Calculated properties

## Y2Mo2C3 (C2/m, no. 12)
DFT (r2SCAN) results
total magnetization: 0.00 μB per formula unit